{"formula": "Ba2LaZrO6", "sg": "C2/m", "case": "at 4 GPa", "xc": "PET-MAD-S 1.6 (machine-learned potential)", "remark": "without LO-TO splitting", "highest-frequency Γ mode without LO–TO splitting [1/cm]": 671}
{"formula": "Cs2NaTaSe4", "sg": "I-42m", "xc": "DFT-PBEsol", "remark": "without LO-TO splitting", "highest-frequency Γ mode without LO–TO splitting [1/cm]": 271}